Computed values

When orthorhombic Y2Ni3B6 (Cmmm, #65) is calculated with r2SCAN+rVV10, the work of adhesion to Cu(001) (r2SCAN+rVV10) is 3.35 J/m2.